| Compound | Space group | Method | Energy above the hull (EAH) [meV atom⁻¹] | Crystal binding energy relative to isolated atoms [eV per atom] | Calculated density [g/cm3] |
|---|---|---|---|---|---|
| AgZn₃(CO₃)₄ | C2 | r2SCAN | 35 | 4.97 | 4.45 |